Simulation summary

Compound & Space group & System & Theory & Remark & Result \\
\hline
TiSi2C3 & P3m1 & -0.5% biaxial strain in the (10-10) plane & GGA-PBEsol & without LO-TO splitting & maximum zone-center phonon frequency (no LO-TO splitting) 826 cm⁻¹ \\
KLiAgBr3 (potassium lithium silver bromide) & P2_1/m & - & r²SCAN+rVV10 & - & average electron effective mass 0.45 mₑ \\